{"formula": "ZrRuIr6", "sg": "P4/mmm", "xc": "AM05", "volume of the unit cell (8 atoms) [Å³]": 116.1}
{"formula": "NiSn", "sg": "Cmcm", "xc": "PBEsol", "unit cell volume [Å³]": 127.5, "number of atoms in the cell": 8}
{"formula": "TiCu4", "sg": "I4/m", "xc": "r2SCAN+rVV10", "unit-cell volume (Z = 2) [Å³]": 121.8, "volume per atom [Å³]": 12.18}
{"formula": "Ba₂CeO₄", "sg": "Pbam", "xc": "r2SCAN", "cell volume V [Å³]": 259.7, "number of atoms in the cell": 14}
{"formula": "In3Al2BP6", "sg": "Cm", "xc": "AM05", "unit cell volume (Z = 2) [Å³]": 513.6, "volume per atom [Å³]": 21.40}
{"formula": "KY2Th6Al14Te2", "sg": "P-6m2", "xc": "r2SCAN", "unit-cell volume (Z = 1) [Å³]": 631.8}
{"formula": "omega-Ti", "xc": "SCAN", "unit cell volume (3 atoms) [Å³]": 50.90}
{"formula": "(P₂I₄)(NH₃)", "sg": "P1", "xc": "r2SCAN+D4", "cell volume (10 atoms) [Å³]": 273.2}
{"formula": "rhombohedral LaAlO3", "sg": "R-3c", "xc": "vdW-DF3-opt2", "conventional cell volume (hexagonal axes, Z = 6) [Å³]": 329.8, "volume per atom [Å³]": 10.99}
{"formula": "Al₄ZrSiO₁₀", "sg": "Amm2", "xc": "PBEsol", "cell volume [Å³]": 326.6, "number of formula units Z": 2}
{"formula": "In₃Sn", "sg": "Pmmn", "xc": "PET-OMAD-S (machine-learned potential)", "remark": "doubtful: it relaxed to a cell whose proportions differ from the given one's by over 8%", "volume of the unit cell (8 atoms) [Å³]": 207.4}
{"formula": "Fr8HfZrTe8", "sg": "Amm2", "xc": "r2SCAN", "cell volume [Å³]": 1948, "number of atoms in the cell": 36}